Simulation summary

1. PbAgTlF6 (P4_2nm): r2SCAN hull distance 57 meV atom⁻¹, atomization energy per atom 3.43 eV per atom, ρ 6.55 g/cm^3, spin-orbit-corrected formation energy per atom -1.923 eV per atom
2. CuAu6Sb (P4/mmm): r2SCAN ρλ product along the least favorable axis 12.8 ×10⁻¹⁶ Ω m²
3. MoCdTlF6 (P-31c): r2SCAN+U hull distance 41 meV atom⁻¹, ρ 5.18 g/cm^3, spin-orbit-corrected formation energy per atom -2.460 eV per atom
4. FeC2O4·2H2O (C2/c): r2SCAN+U+rVV10 hull distance 41 meV atom⁻¹, ρ 2.52 g/cm^3
5. magnesium cyanamide (MgCN2) (R-3m), Si-on-N substitution: HSE06 (remark: further charges may be stable) (+3/+1) level relative to the valence band maximum 1.51 eV, (+3/+1) level's depth below the conduction band minimum 3.58 eV, (+1/0) level relative to the valence band maximum 2.38 eV, (+1/0) level's depth below the conduction band minimum 2.70 eV, (0/-1) level relative to the valence band maximum 2.95 eV, (0/-1) level's depth below the conduction band minimum 2.13 eV
6. PaPtRbS3 (Cmcm): r2SCAN+rVV10 shifted to the HSE06 gap refractive index in the long-wavelength limit 2.84, optical permittivity ε_opt 8.05, index of refraction n for 589 nm light 3.63, long-wavelength Δn 0.708, birefringence (λ = 589 nm) 2.058, photon energy hν at the 1 per micron onset of direct absorption 1.63 eV
7. BaSb2Se4 (Cc): r2SCAN+rVV10 average Bader charge of Ba 1.47 e, average Bader charge of Sb 1.01 e, average Bader charge of Se -0.87 e
8. Bi2OS2 (P4/nmm), Bi antisite on the S site, Wyckoff 2c, x = 0.25, y = 0.25, z = 0.39, in the chemical potential limit that most favors the defect: r2SCAN+rVV10 with HSE06 band edges (remark: further charges may be stable) defect formation energy at the valence band maximum (q = 0) 2.11 eV, defect formation energy at the valence band maximum (q = -1) 2.77 eV